First-principles data

r2SCAN with HSE06 band edges run on tetragonal Sr3GeO5 (#130), C on the O site, Wyckoff position 16g (0.08, 0.66, 0.4), chemical potential limit giving the lowest defect formation energy finished: formation energy at the VBM for charge state +4 = -4.14 eV, formation energy at the VBM for charge state +3 = -2.08 eV, formation energy at the VBM for charge state +2 = -0.72 eV, formation energy at the VBM for charge state +1 = 1.18 eV, formation energy at the VBM for charge state -1 = 6.77 eV, formation energy at the VBM for charge state -2 = 10.10 eV